Simulation summary

According to r2SCAN+U, Cs2FeO(AsO4) in C2/m has a volume of the conventional unit cell (Z = 4) of 784.4 Å³.
At the SevenNet-0 (machine-learned potential) level, A15 Ta3Sb shows a volume of the conventional unit cell of 149.1 Å³ and a number of formula units Z of 2.
According to MACE-MPA-0 (machine-learned potential), FeRu2In in R-3m has a volume of the conventional unit cell (hexagonal axes) of 182.3 Å³, a number of atoms in the cell of 12 and a volume per atom of 15.19 Å³.
At the DFT-r2SCAN level, ThSiTe in P4/nmm shows a volume of the conventional unit cell of 162.7 Å³, a number of formula units Z of 2 and a volume per atom of 27.11 Å³.
According to SCAN+rVV10, ZrTaMo2 in Fm-3m has a volume of the conventional unit cell (16 atoms) of 275.5 Å³.
According to r2SCAN+U, Cu3NiO6 in R-3 has a volume of the conventional unit cell (hexagonal axes) of 1164 Å³ and a number of atoms in the cell of 120.
According to DFT-PBE, Al3GaO6 in R3 has a volume of the conventional unit cell (hexagonal axes) of 273.1 Å³ and a number of formula units Z of 3.
According to DFT-PBEsol, Mg4As2S in P4/mmm has a volume of the conventional unit cell (7 atoms) of 151.3 Å³.
At the DFT-r2SCAN level, CaSmCuO3Cl in P4/nmm shows a volume of the conventional unit cell (Z = 2) of 204.0 Å³ and a volume per atom of 14.57 Å³.
According to DFT-HSE06, NbRh2Zn in Fm-3m has a volume of the conventional unit cell (16 atoms) of 232.6 Å³.
According to PET-OMAD-S (machine-learned potential), Cs3KNa4Se4 in P-43m has a volume of the conventional unit cell (12 atoms) of 442.8 Å³.
At the DFT-r2SCAN level, Li2CaBr4 in C2/m shows a volume of the conventional unit cell of 404.0 Å³ and a number of formula units Z of 2.
At the DFT (LDA) level, Ga4AlP2Bi3 in R3m shows a volume of the conventional unit cell (hexagonal axes, Z = 3) of 784.5 Å³.
According to HSE06+D3, Cu2GeCl6 in R-3 has a volume of the conventional unit cell (hexagonal axes) of 598.4 Å³ and a number of formula units Z of 3.
According to DFT-r2SCAN, CdO in Fm-3m has a volume of the conventional unit cell of 105.5 Å³ and a number of atoms in the cell of 8.
According to r2SCAN+rVV10, Mn5Sb3O16 in P-1 has a volume of the conventional unit cell of 253.2 Å³ and a number of formula units Z of 1.
According to DFT-r2SCAN, Mg2Zr6N9 in C2 has a volume of the conventional unit cell (34 atoms) of 419.6 Å³ and a volume per atom of 12.34 Å³.
According to DFT-r2SCAN, Fe4CoAl2 in R-3m (remark: doubtful) has a volume of the conventional unit cell (hexagonal axes, 21 atoms) of 250.8 Å³.
At the PBE+D3(BJ) level, β-quartz SiO2 shows a volume of the conventional unit cell (Z = 3) of 123.7 Å³ and a volume per atom of 13.75 Å³.
According to SevenNet-l3i5 (machine-learned potential), LaCo2C2 in I4/mmm has a volume of the conventional unit cell of 125.5 Å³ and a number of atoms in the cell of 10.
At the SevenNet-0+D3(BJ) (machine-learned potential) level, antifluorite Mg2Si shows a volume of the conventional unit cell of 247.4 Å³, a number of formula units Z of 4 and a volume per atom of 20.62 Å³.
According to r2SCAN+rVV10, Tl5Cu4Sc10Se4S16 in P2/m has a volume of the conventional unit cell of 842.8 Å³ and a number of formula units Z of 1.
According to DFT-r2SCAN, Ag7AuIn2Sb in Cm has a volume of the conventional unit cell (22 atoms) of 416.2 Å³.
At the DFT-r2SCAN level, Sc2Ag3 in I4/mmm shows a volume of the conventional unit cell of 191.5 Å³, a number of formula units Z of 2 and a volume per atom of 19.15 Å³.